compound & space group & method & remark & photon energy at which absorption reaches 1 per μm [eV] \\
\hline
CaThNb$_2$O$_8$ & No. 5 & an independent-particle absorption spectrum (r2SCAN, shifted to HSE06's gap) & by direct transitions alone, 0.20 eV above the indirect gap & 5.53 \\
Hg3ZrTe2Br6 & R-3m & r2SCAN+rVV10 with independent particles and HSE06's gap, where absorption reaches 1 per μm & - & 3.39 \\
AgBaLuSe3 & Cmcm & r2SCAN+rVV10 with independent particles and r2SCAN+rVV10's gap, where absorption reaches 1 per μm & by direct transitions alone, 0.50 eV above the indirect gap & 2.08 \\
Cs$_2$SiAs$_2$ & No. 72 & r2SCAN+rVV10 with independent particles and HSE06's gap, where absorption reaches 1 per μm & by direct transitions alone, 0.49 eV above the indirect gap & 2.27 \\